Task: estimate the r2SCAN result for intermetallic Mg4ZnGa2 (#166).
Answer: optical dielectric constant (real part, 633 nm) -23 and imaginary part of the relative permittivity at 633 nm 47

Q: What does r2SCAN give for intermetallic MnCoZn (#107)?
A: The optical dielectric constant (real part, 633 nm) is 9.7 and the imaginary part of the relative permittivity at 633 nm is 16.

Task: estimate the r2SCAN result for the lanthanum palladium scandium selenide LaPdScSe3 (#11).
Answer: optical dielectric constant (real part, 633 nm) 15 and imaginary part of the relative permittivity at 633 nm 7.2

Q: What does r2SCAN give for intermetallic Ba2MgAg4Ga3 (#115)?
A: The optical dielectric constant (real part, 633 nm) is -10 and the imaginary part of the relative permittivity at 633 nm is 13.

Q: What does r2SCAN give for intermetallic MgPt2In3 (#26)?
A: The optical dielectric constant (real part, 633 nm) is -7.4 and the imaginary part of the relative permittivity at 633 nm is 20.

Task: estimate the r2SCAN result for intermetallic Ni5Pt4Au (#123).
Answer: optical dielectric constant (real part, 633 nm) -15 and imaginary part of the relative permittivity at 633 nm 20

Task: estimate the r2SCAN result for HT-PtTiGe.
Answer: optical dielectric constant (real part, 633 nm) 4.9 and imaginary part of the relative permittivity at 633 nm 23

Task: estimate the r2SCAN result for CaRuRh2Ga4 (R-3m).
Answer: optical dielectric constant (real part, 633 nm) 2.8 and imaginary part of the relative permittivity at 633 nm 18